| Crystal | Space group | Case | Theory | Remark | Result |
|---|---|---|---|---|---|
| AgLa<sub>3</sub>SiS<sub>7</sub> | P6<sub>3</sub> | vacant La site | r²SCAN with HSE06 band edges | further charges may be stable | transition level above valence band (+3/+1) 0.28 eV; transition level below conduction band (+3/+1) 2.52 eV; transition level above valence band (+1/-2) 0.93 eV; transition level below conduction band (+1/-2) 1.87 eV; transition level above valence band (-2/-3) 1.29 eV; transition level below conduction band (-2/-3) 1.51 eV |
| a-O<sub>63.64</sub>Zr<sub>18.18</sub>Al<sub>18.18</sub> | - | interstitial H atom, mean over sites | hybrid DFT (HSE06) | this method failed its lab check; a learned potential made the glass | transition level above valence band (+1/-1) 3.72 eV; transition level below conduction band (+1/-1) 1.55 eV |
| CdI2-type NiO<sub>2</sub> | - | N incorporated on the O sublattice | r²SCAN+rVV10 with HSE06 band edges | - | transition level above valence band (+1/0) 0.67 eV; transition level below conduction band (+1/0) 1.81 eV; transition level above valence band (0/-1) 1.66 eV; transition level below conduction band (0/-1) 0.82 eV |
| monoclinic ZrO<sub>2</sub> | P2<sub>1</sub>/c | complex of Ge incorporated on the Zr sublattice and Si incorporated on the Zr sublattice | DFT (r2SCAN) | a level of Ge_Zr–Si_Zr may be missing | transition level above valence band (+1/0) 0.23 eV; transition level above valence band (0/-2) 3.00 eV |
| Sn<sub>2</sub>Be<sub>2</sub>As<sub>3</sub>P | C2 | vacant As site, site 2a at 0 0.8 0 | DD-RSH-CAM | - | transition level above valence band (+1/0) 0.66 eV; transition level below conduction band (+1/0) 0.72 eV; transition level above valence band (0/-1) 0.92 eV; transition level below conduction band (0/-1) 0.46 eV |
| Ba2Zr7O16 | R-3 | interstitial Zr | r²SCAN with HSE06 band edges | further charges may be stable | transition level above valence band (+4/+3) 3.71 eV; transition level below conduction band (+4/+3) 1.72 eV; transition level above valence band (+3/+2) 4.30 eV; transition level below conduction band (+3/+2) 1.12 eV; transition level above valence band (+2/+1) 4.50 eV; transition level below conduction band (+2/+1) 0.93 eV |
| 4H-SiC | P63mc | Sc on Si's site next to interstitial H | DFT (r2SCAN) | - | transition level above valence band (0/-2) 2.16 eV |
| CuPt-ordered Ga<sub>0.5</sub>Al<sub>0.5</sub>As | - | As on the Ga site | hybrid DFT (HSE06) | - | transition level above valence band (+2/+1) 0.64 eV; transition level below conduction band (+2/+1) 1.07 eV; transition level above valence band (+1/0) 1.02 eV; transition level below conduction band (+1/0) 0.70 eV |
| WSrON<sub>2</sub> | P1 | S incorporated on the N sublattice, site 1a at 0.26 0.71 0.74 | hybrid DFT (HSE06) | - | transition level above valence band (+1/-1) 1.24 eV; transition level below conduction band (+1/-1) 0.17 eV |
| SnZnBaS<sub>4</sub> | Fdd2 | La incorporated on the Ba sublattice, site 8a at 0 0 0.0 | DD-RSH-CAM | - | transition level above valence band (+1/-1) 3.16 eV; transition level below conduction band (+1/-1) 1.01 eV |
| Ge2P2S6 | Pc | P vacancy, site 2a at 0.83 0.14 0.23 | hybrid DFT (HSE06) | further charges may be stable | transition level above valence band (+3/+1) 0.40 eV; transition level below conduction band (+3/+1) 2.49 eV; transition level above valence band (+1/-1) 1.18 eV; transition level below conduction band (+1/-1) 1.71 eV; transition level above valence band (-1/-3) 1.83 eV; transition level below conduction band (-1/-3) 1.06 eV |
| Y<sub>2</sub>C<sub>3</sub>N<sub>6</sub> | R-3c | La incorporated on the Y sublattice | r²SCAN with HSE06 band edges | - | transition level above valence band (0/-2) 4.63 eV; transition level below conduction band (0/-2) 0.60 eV |
| Zr<sub>3</sub>La<sub>4</sub>O<sub>12</sub> | P1 | Hf incorporated on the La sublattice, site 1a at 0.56 0.09 0.26 | r²SCAN with HSE06 band edges | - | transition level above valence band (+1/0) 4.58 eV; transition level below conduction band (+1/0) 0.90 eV; transition level above valence band (0/-1) 4.90 eV; transition level below conduction band (0/-1) 0.57 eV |
| In<sub>4</sub>Sc<sub>2</sub>O<sub>9</sub> | P-3c1 | Mg incorporated on the In sublattice, site 4d at 1/3 2/3 0.31 | r²SCAN with HSE06 band edges | - | transition level above valence band (0/-1) 0.90 eV; transition level below conduction band (0/-1) 3.11 eV |
| MgGa2SiAs4 | I-42m | Si on Ga's site | hybrid DFT (HSE06) | - | transition level above valence band (+1/0) 1.54 eV; transition level below conduction band (+1/0) 0.01 eV |
| Mg2ZnSe2S | Cmc21 | Li on Zn's site | r²SCAN with HSE06 band edges | further charges may be stable | transition level above valence band (0/-1) 0.86 eV; transition level below conduction band (0/-1) 2.67 eV |
| a-O<sub>66.67</sub>Ti<sub>33.33</sub> | - | Mn incorporated on the Ti site, mean over sites | DFT (r2SCAN) | the same calculation in HSE06 failed its lab check; a learned potential made the glass | transition level above valence band (+1/0) 0.67 eV; transition level above valence band (0/-1) 1.86 eV; transition level above valence band (-1/-2) 2.50 eV; transition level above valence band (+1/-1) 1.26 eV |
| WSb2O6 | P-1 | interstitial W | hybrid DFT (HSE06) | - | transition level above valence band (+6/+4) 1.98 eV; transition level below conduction band (+6/+4) 0.47 eV |
| LuLaO<sub>3</sub> | Pnma | interstitial H atom | DD-RSH-CAM | further charges may be stable | transition level above valence band (+1/-1) 4.57 eV; transition level below conduction band (+1/-1) 3.02 eV |
| TaInSr<sub>2</sub>O<sub>6</sub> | C2/m | vacant Ta site | DD-RSH-CAM | further charges may be stable | transition level above valence band (+1/-1) 2.51 eV; transition level below conduction band (+1/-1) 4.59 eV; transition level above valence band (-1/-3) 3.15 eV; transition level below conduction band (-1/-3) 3.96 eV |
| 2H-ZnSe | - | Se on the Zn site | DD-RSH-CAM | - | transition level above valence band (+2/+1) 0.44 eV; transition level below conduction band (+2/+1) 2.68 eV; transition level above valence band (+1/0) 0.84 eV; transition level below conduction band (+1/0) 2.27 eV; transition level above valence band (0/-1) 2.15 eV; transition level below conduction band (0/-1) 0.97 eV |
| Al<sub>2</sub>O<sub>3</sub> | Pna2<sub>1</sub> | native O interstitial | hybrid DFT (HSE06) | further charges may be stable | transition level above valence band (0/-2) 3.45 eV; transition level below conduction band (0/-2) 3.55 eV |
| a-O<sub>66.67</sub>Hf<sub>33.33</sub> | - | Cl incorporated on the O site, mean over sites | hybrid DFT (HSE06) | this method failed its lab check; a learned potential made the glass; the carrier often lies away from the defect | transition level above valence band (+1/0) 4.70 eV; transition level below conduction band (+1/0) 0.92 eV; transition level above valence band (0/-1) 4.67 eV; transition level below conduction band (0/-1) 0.95 eV; transition level above valence band (+1/-1) 4.68 eV; transition level below conduction band (+1/-1) 0.94 eV |
| Ag<sub>3</sub>BO<sub>3</sub> | R-3c | native O interstitial | r²SCAN with HSE06 band edges | further charges may be stable | transition level above valence band (-1/-2) 1.28 eV; transition level below conduction band (-1/-2) 0.93 eV |
| AlCdSbTe | R3m | vacant Sb site | hybrid DFT (HSE06) | further charges may be stable | transition level above valence band (+3/+1) 0.31 eV; transition level below conduction band (+3/+1) 1.47 eV; transition level above valence band (+1/0) 0.69 eV; transition level below conduction band (+1/0) 1.09 eV; transition level above valence band (0/-1) 0.69 eV; transition level below conduction band (0/-1) 1.09 eV |
| TbKS<sub>2</sub> | R-3m | vacant K site | hybrid DFT (HSE06) | further charges may be stable; 4f levels left out | transition level above valence band (+1/-1) 0.50 eV; transition level below conduction band (+1/-1) 2.70 eV |
| amorphous SrTiO3 | - | W on Ti's site, mean over sites | DFT (r2SCAN) | the same calculation in HSE06 failed its lab check; a learned potential made the glass | transition level above valence band (+2/+1) 2.59 eV; transition level above valence band (+1/0) 2.96 eV; transition level above valence band (0/-1) 3.36 eV |
| Zn<sub>2</sub>CaSb<sub>2</sub> | P-3m1 | Co incorporated on the Zn sublattice | hybrid DFT (HSE06) | - | transition level above valence band (0/-1) 0.14 eV; transition level below conduction band (0/-1) 0.36 eV |
| Zn<sub>2</sub>CaAs<sub>2</sub> | P-3m1 | vacant Ca site | hybrid DFT (HSE06) | - | transition level above valence band (0/-1) 0.01 eV; transition level below conduction band (0/-1) 1.27 eV; transition level above valence band (-1/-2) 0.06 eV; transition level below conduction band (-1/-2) 1.22 eV |
| SnBe<sub>2</sub>SiAs<sub>4</sub> | I-4 | Li incorporated on the Be sublattice, site 2c at 0 0.5 0.25 | r²SCAN with HSE06 band edges | - | transition level above valence band (0/-1) 0.03 eV; transition level below conduction band (0/-1) 1.28 eV |
| Ga<sub>2</sub>Sr<sub>3</sub>P<sub>4</sub> | C2/c | Ga on the Sr site, site 8f at 0.12 0.37 0.54 | DD-RSH-CAM | - | transition level above valence band (+1/-1) 0.63 eV; transition level below conduction band (+1/-1) 1.31 eV |
| cubic Mg<sub>3</sub>N<sub>2</sub> | - | native Mg interstitial | hybrid DFT (HSE06) | further charges may be stable | transition level above valence band (+2/+1) 2.62 eV; transition level below conduction band (+2/+1) 0.13 eV; transition level above valence band (+1/0) 2.72 eV; transition level below conduction band (+1/0) 0.03 eV |